First-principles data

Calculations on NiSmRbTe3 (space group Cmcm, no. 63) with DFT-PBE yield a conventional cell volume of 832.8 Å³, a number of formula units Z of 4 and a volume per atom of 34.70 Å³.

Calculations on AuPO4 (space group C2/c) with DFT-PBEsol yield a conventional cell volume (24 atoms) of 348.0 Å³ and a volume per atom of 14.50 Å³.

With r2SCAN+U, we obtain for Cu2Fe3SbP6O24 (space group P1, no. 1) a conventional cell volume (36 atoms) of 436.3 Å³.

Calculations on wurtzite cadmium selenide with WC yield a conventional cell volume (Z = 2) of 113.6 Å³ and a volume per atom of 28.41 Å³.